{"compound": "Mg2RuAg", "space_group": "No. 123", "method": "rev-vdW-DF2", "remark": "doubtful: it includes the strain energy of another functional's geometry", "formation energy [eV atom⁻¹]": -0.05}
{"compound": "C2H10F4MoN2O2", "space_group": "No. 2", "method": "r2SCAN+U+rVV10", "energy above the hull (EAH) [meV atom⁻¹]": 95, "density [g cm⁻³]": 2.41}
{"compound": "boron thiophosphate", "space_group": "No. 23", "system": "Ge on the B site (GeB), in the growth that favours it most", "method": "r2SCAN+rVV10 with HSE06 band edges", "E_form (E_F at midgap) [eV]": 1.35}
{"compound": "Ca3Pd2Au7", "space_group": "No. 166", "method": "r2SCAN meta-GGA", "real permittivity ε′ at 633 nm": -6.1, "imaginary part of the relative permittivity at 633 nm": 12}
{"compound": "SiO2 (110) [I-42d] on cubic BeTe (100)", "method": "r2SCAN+rVV10", "work per unit area to separate the interface into two free surfaces [J m-2]": 1.19, "minimum interfacial distance [Å]": 1.47, "interfacial dipole shift [eV]": 0.970}
{"compound": "PbTiSiO5", "space_group": "C2/c", "method": "r2SCAN meta-GGA", "number of 6s electrons per lead atom in filled states": 1.9, "mean energy of the filled lead 6s states measured from the valence band edge [eV]": -5.26, "number of 6p electrons per lead atom in filled states": 0.8, "mean energy of the filled lead 6p states measured from the valence band edge [eV]": -3.92, "number of 3d electrons per titanium atom in filled states": 1.9, "mean energy of the filled titanium 3d states measured from the valence band edge [eV]": -4.01}
{"compound": "Ca2RuZn6", "space_group": "P-3m1", "method": "DFT (PBEsol)", "remark": "without LO-TO splitting", "highest Γ-point phonon frequency [cm⁻¹]": 228}
{"compound": "corundum-type Mg4Ta2O9", "system": "neutral Ta-site vacancy (VTa), Ta-rich", "method": "r2SCAN meta-GGA", "formation energy [eV]": 15.96}
{"compound": "Fr3AuPo", "space_group": "No. 176", "method": "r2SCAN+rVV10", "formation energy [eV atom⁻¹]": -0.73}
{"compound": "Ni3Cu", "space_group": "No. 139", "method": "r2SCAN meta-GGA", "logarithmic volume derivative of the magnetic moment": 0.99, "modulus of hydrostatic compression [GPa]": 205}
{"compound": "Sc4PtCu2Al", "space_group": "No. 166", "method": "r2SCAN meta-GGA", "plasma energy ħω_p [eV]": 3.84, "v_F,rms [×10⁵ m/s]": 3.74, "λ × ρ_0 [×10⁻¹⁶ Ω m²]": 13.4, "smallest principal plasma frequency [eV]": 3.20, "largest intraband plasma frequency [eV]": 4.13, "electrical resistivity times electron mean free path (ρ·λ) for transport along the best axis [×10⁻¹⁶ Ω m²]": 11.9}
{"compound": "Sc2Fe", "space_group": "No. 139", "method": "r2SCAN meta-GGA", "max. atomic-sphere spin moment m_s [μB]": 0.37}